DFT results

r2SCAN+rVV10 and r2SCAN gives TlSmP2Se6 [#4] a maximum longitudinal piezoelectric coefficient e33* of 0.15 C/m², a maximum longitudinal piezoelectric strain constant of 3.8 pC/N, a largest shear component of the piezoelectric strain tensor of 5.9 pC/N, an absolute hydrostatic piezoelectric constant dh of 2.2 pC/N, a maximum longitudinal piezoelectric voltage coefficient g33* of 35.5 mV m/N and a maximum k_t² of 0.4 %. r2SCAN+rVV10 and r2SCAN predicts that ordered GaSb0.25As0.75 [#215] has a maximum longitudinal piezoelectric coefficient e33* of 0.28 C/m², a maximum longitudinal piezoelectric strain constant of 2.6 pC/N, a largest shear component of the piezoelectric strain tensor of 4.4 pC/N, an absolute hydrostatic piezoelectric constant dh of 0.0 pC/N, a maximum longitudinal piezoelectric voltage coefficient g33* of 19.4 mV m/N and a maximum k_t² of 0.4 %. r2SCAN gives γ-cuprous chloride a maximum longitudinal piezoelectric coefficient e33* of 0.54 C/m², a maximum longitudinal piezoelectric strain constant of 20.5 pC/N, a largest shear component of the piezoelectric strain tensor of 35.5 pC/N, an absolute hydrostatic piezoelectric constant dh of 0.0 pC/N, a maximum longitudinal piezoelectric voltage coefficient g33* of 262 mV m/N and a maximum k_t² of 6.0 %. r2SCAN gives TeO2 (tellurium dioxide) [#46] a maximum longitudinal piezoelectric coefficient e33* of 0.64 C/m², an absolute hydrostatic piezoelectric constant dh of 9.8 pC/N, a maximum longitudinal piezoelectric voltage coefficient g33* of 178 mV m/N, a maximum k_t² of 4.8 %, a largest thickness-shear coupling k² of 31.7 % and a maximum clamped-film piezoelectric constant e31,f of 1.30 C/m². r2SCAN predicts that Bi4Si3O12 [I-43d] has a maximum longitudinal piezoelectric coefficient e33* of 0.10 C/m², a maximum longitudinal piezoelectric strain constant of 1.0 pC/N, a largest shear component of the piezoelectric strain tensor of 1.7 pC/N, an absolute hydrostatic piezoelectric constant dh of 0.0 pC/N, a maximum longitudinal piezoelectric voltage coefficient g33* of 7.0 mV m/N and a maximum k_t² of 0.1 %. r2SCAN gives Cu2InAlSeS3 [P1] a maximum longitudinal piezoelectric coefficient e33* of 0.26 C/m², a maximum longitudinal piezoelectric strain constant of 3.0 pC/N, a largest shear component of the piezoelectric strain tensor of 5.2 pC/N, an absolute hydrostatic piezoelectric constant dh of 0.5 pC/N, a maximum longitudinal piezoelectric voltage coefficient g33* of 34.4 mV m/N and a maximum k_t² of 0.6 %. r2SCAN+U and HSE06 gives MgVSiO5 [#1] a maximum longitudinal piezoelectric coefficient e33* of 2.92 C/m², a maximum longitudinal piezoelectric strain constant of 21.7 pC/N, a largest shear component of the piezoelectric strain tensor of 30.5 pC/N, an absolute hydrostatic piezoelectric constant dh of 17.0 pC/N, a maximum longitudinal piezoelectric voltage coefficient g33* of 105 mV m/N and a maximum k_t² of 24.0 %. r2SCAN gives huntite-type neodymium aluminum borate a maximum longitudinal piezoelectric coefficient e33* of 0.96 C/m², a maximum longitudinal piezoelectric strain constant of 6.1 pC/N, a largest shear component of the piezoelectric strain tensor of 13.4 pC/N, an absolute hydrostatic piezoelectric constant dh of 0.0 pC/N, a maximum longitudinal piezoelectric voltage coefficient g33* of 60.8 mV m/N and a maximum k_t² of 2.6 %. r2SCAN gives BaSiB2Se6 [#1] a maximum longitudinal piezoelectric coefficient e33* of 0.60 C/m², a maximum longitudinal piezoelectric strain constant of 12.4 pC/N, a largest shear component of the piezoelectric strain tensor of 24.6 pC/N, an absolute hydrostatic piezoelectric constant dh of 5.3 pC/N, a maximum longitudinal piezoelectric voltage coefficient g33* of 123 mV m/N and a maximum k_t² of 3.9 %. r2SCAN gives CsPO2N2H4 [#96] a maximum longitudinal piezoelectric coefficient e33* of 0.00 C/m², a maximum longitudinal piezoelectric strain constant of 0.0 pC/N, a largest shear component of the piezoelectric strain tensor of 2.7 pC/N, an absolute hydrostatic piezoelectric constant dh of 0.0 pC/N, a maximum longitudinal piezoelectric voltage coefficient g33* of 0.0 mV m/N and a maximum k_t² of 0.0 %. r2SCAN predicts that monoclinic Ga2S3 [Cc] has a maximum longitudinal piezoelectric coefficient e33* of 0.17 C/m², a maximum longitudinal piezoelectric strain constant of 3.2 pC/N, a largest shear component of the piezoelectric strain tensor of 7.0 pC/N, an absolute hydrostatic piezoelectric constant dh of 3.7 pC/N, a maximum longitudinal piezoelectric voltage coefficient g33* of 43.2 mV m/N and a maximum k_t² of 0.5 %. r2SCAN and PBEsol+U gives CrTiVSe4 (chromium titanium vanadium selenide) [#8] a maximum longitudinal piezoelectric coefficient e33* of 0.27 C/m², a maximum longitudinal piezoelectric strain constant of 2.1 pC/N, a largest shear component of the piezoelectric strain tensor of 3.6 pC/N, an absolute hydrostatic piezoelectric constant dh of 3.0 pC/N, a maximum longitudinal piezoelectric voltage coefficient g33* of 13.5 mV m/N and a maximum k_t² of 0.3 %. r2SCAN+rVV10 and r2SCAN gives ordered AlSb0.5P0.5 [#122] a maximum longitudinal piezoelectric coefficient e33* of 0.05 C/m², a maximum longitudinal piezoelectric strain constant of 0.5 pC/N, a largest shear component of the piezoelectric strain tensor of 0.9 pC/N, an absolute hydrostatic piezoelectric constant dh of 0.0 pC/N, a maximum longitudinal piezoelectric voltage coefficient g33* of 5.1 mV m/N and a maximum k_t² of 0.0 %. r2SCAN predicts that N-phase sodium niobium oxide has a maximum longitudinal piezoelectric coefficient e33* of 5.66 C/m², a maximum longitudinal piezoelectric strain constant of 85.1 pC/N, a largest shear component of the piezoelectric strain tensor of 171 pC/N, an absolute hydrostatic piezoelectric constant dh of 13.9 pC/N, a maximum longitudinal piezoelectric voltage coefficient g33* of 93.9 mV m/N and a maximum k_t² of 36.8 %. r2SCAN gives ordered Ge0.5Si0.5 [#187] a maximum longitudinal piezoelectric coefficient e33* of 0.06 C/m², a maximum longitudinal piezoelectric strain constant of 0.5 pC/N, a largest shear component of the piezoelectric strain tensor of 0.9 pC/N, an absolute hydrostatic piezoelectric constant dh of 0.0 pC/N, a maximum longitudinal piezoelectric voltage coefficient g33* of 4.2 mV m/N and a maximum k_t² of 0.0 %. r2SCAN gives Hf3Ni4Bi2Sb2 (hafnium nickel bismuth antimonide) [#121] a maximum longitudinal piezoelectric coefficient e33* of 0.05 C/m², a maximum longitudinal piezoelectric strain constant of 0.4 pC/N, a largest shear component of the piezoelectric strain tensor of 1.1 pC/N, an absolute hydrostatic piezoelectric constant dh of 0.0 pC/N, a maximum longitudinal piezoelectric voltage coefficient g33* of 2.1 mV m/N and a maximum k_t² of 0.0 %. r2SCAN gives InGa7As8 [F-43m] a maximum longitudinal piezoelectric coefficient e33* of 0.27 C/m², a maximum longitudinal piezoelectric strain constant of 2.4 pC/N, a largest shear component of the piezoelectric strain tensor of 4.1 pC/N, an absolute hydrostatic piezoelectric constant dh of 0.0 pC/N, a maximum longitudinal piezoelectric voltage coefficient g33* of 19.0 mV m/N and a maximum k_t² of 0.4 %. r2SCAN predicts that Sr2La2MgTi3O12 [#1] has a maximum longitudinal piezoelectric coefficient e33* of 4.86 C/m², a maximum longitudinal piezoelectric strain constant of 25.3 pC/N, a largest shear component of the piezoelectric strain tensor of 39.2 pC/N, an absolute hydrostatic piezoelectric constant dh of 19.2 pC/N, a maximum longitudinal piezoelectric voltage coefficient g33* of 27.0 mV m/N and a maximum k_t² of 11.0 %. r2SCAN predicts that the V-Rh-Sn compound VRhSn [#216] has a maximum longitudinal piezoelectric coefficient e33* of 1.92 C/m², a maximum longitudinal piezoelectric strain constant of 18.9 pC/N, a largest shear component of the piezoelectric strain tensor of 32.8 pC/N, an absolute hydrostatic piezoelectric constant dh of 0.0 pC/N, a maximum longitudinal piezoelectric voltage coefficient g33* of 42.3 mV m/N and a maximum k_t² of 3.9 %. r2SCAN gives SrHfSi3O9 [#188] a maximum longitudinal piezoelectric coefficient e33* of 0.09 C/m², a maximum longitudinal piezoelectric strain constant of 0.8 pC/N, a largest shear component of the piezoelectric strain tensor of 1.6 pC/N, an absolute hydrostatic piezoelectric constant dh of 0.0 pC/N, a maximum longitudinal piezoelectric voltage coefficient g33* of 10.7 mV m/N and a maximum k_t² of 0.1 %. r2SCAN+rVV10 and r2SCAN predicts that BiGaTe (bismuth gallium telluride) [#6] has a maximum longitudinal piezoelectric coefficient e33* of 0.29 C/m², a maximum longitudinal piezoelectric strain constant of 12.2 pC/N, a largest shear component of the piezoelectric strain tensor of 21.0 pC/N, an absolute hydrostatic piezoelectric constant dh of 9.3 pC/N, a maximum longitudinal piezoelectric voltage coefficient g33* of 131 mV m/N and a maximum k_t² of 3.4 %. r2SCAN predicts that MgGa2SiN4 [#121] has a maximum longitudinal piezoelectric coefficient e33* of 0.63 C/m², a maximum longitudinal piezoelectric strain constant of 2.0 pC/N, a largest shear component of the piezoelectric strain tensor of 5.0 pC/N, an absolute hydrostatic piezoelectric constant dh of 0.0 pC/N, a maximum longitudinal piezoelectric voltage coefficient g33* of 24.3 mV m/N and a maximum k_t² of 1.2 %.